At the r2SCAN+D3(BJ)-ATM level, SrHfF6 [Fm-3m, no. 225] (input cell with Fm-3m symmetry) shows a heat of formation of -4.13 eV/atom.

At the r2SCAN + SOC level, electrons in Ba2GaSnAs [P21/m] (remark: The undoped crystal's own electrons and holes change the coefficient by 10 μV/K or more up to 10¹⁹ per cm³ at 300 K, up to 10²⁰ at 600 K and up to 10²⁰ at 900 K, and the second set's often at heavier doping and lower temperature too. Those values, of which some even have their sign reversed, hang on the gap, and on giving electrons and holes the same relaxation time. r2SCAN usually makes a gap too narrow. HSE06 gives these bands a gap of 0.22 eV) shows a 300 K Seebeck coefficient when doped to 1e+19 carriers per cubic centimeter of -78 μV K⁻¹, a 300 K Seebeck coefficient when doped to 1e+20 carriers per cubic centimeter of -159 μV K⁻¹ and a 300 K Seebeck coefficient when doped to 1e+21 carriers per cubic centimeter of -38 μV K⁻¹.